With PBEsol, we obtain for KPrTe₂ [R3̄m] (remark: other calculations of this phase find no net moment) a total spin moment of 2.0 μB per formula unit. With r2SCAN, we obtain for LiSr₄B₃N₆ [Im3̄m] a total spin moment of 0.00 μB per formula unit. Calculations on Mg₃ScN₃ [Ima2] with r2SCAN yield a total spin moment of 0.00 μB per formula unit. Calculations on Sr₄CrTaO₈ [Cmmm] with r2SCAN yield a total spin moment of 0.00 μB per formula unit. With SCAN, we obtain for Na₃ReH₆ [Fm3̄m] (remark: another spin order may be lower) a total spin moment of 2.0 μB per formula unit. Calculations on GeSiTe₃ [P3̄1m] with HSE06 yield a total spin moment of 0.00 μB per formula unit. With r2SCAN+U+rVV10, we obtain for Cu2FeI4 [I-42m] a total spin moment of 0.00 μB per formula unit. Calculations on Bi(TeO₃)I [P2₁/c] with HSE06+D3 yield a total spin moment of 0.00 μB per formula unit. With PBE+U, we obtain for GdIr4Ge12 [Im-3] (remark: another spin order may be lower) a total spin moment of 6.99 μB per formula unit. Calculations on Li2AgBi [F-43m] with r2SCAN+rVV10 yield a total spin moment of 0.00 μB per formula unit. Calculations on mohite (Cu₂SnS₃) with r2SCAN+rVV10 yield a total spin moment of 0.00 μB per formula unit. Calculations on AgGaTeSe [Cc] with r2SCAN yield a total spin moment of 0.00 μB per formula unit. Calculations on AcAlO₃ [Pm3̄m] with r2SCAN yield a total spin moment of 0.00 μB per formula unit. With r2SCAN, we obtain for Nb₆InBi [Pm3̄] (remark: the magnetic order is undecided) a total spin moment of 0.6 μB per formula unit. With HSE06, we obtain for MgNiIr₅CdB₂ [P2/m] a total spin moment of 0.00 μB per formula unit. With AM05, we obtain for LaMnCo [Imma] (remark: another spin order may be lower) a total spin moment of 3.30 μB per formula unit. With r2SCAN, we obtain for Fe₅Ga₃Ge₂ [P4/mmm] a total spin moment of 0.00 μB per formula unit. With r2SCAN+rVV10, we obtain for Ni₃Fe [I4/mmm] a total spin moment of 5.06 μB per formula unit. With r2SCAN, we obtain for Y₈CrCo₁₅ [R3̄m] a total spin moment of 18.83 μB per formula unit. With r2SCAN, we obtain for NaRu₂GeN [Cmcm] a total spin moment of 0.00 μB per formula unit. With r2SCAN+rVV10, we obtain for GeS₂ [C2/c] a total spin moment of 0.00 μB per formula unit. Calculations on ε-Ag₂V₄O₁₁ with r2SCAN+rVV10 yield a total spin moment of 0.00 μB per formula unit. Calculations on Sc3ZnGa2 [Cmcm] with r2SCAN yield a total spin moment of 1.08 μB per formula unit. With HSE06, we obtain for TaNb₃B₄O₁₆ [P4̄m2] a total spin moment of 0.00 μB per formula unit.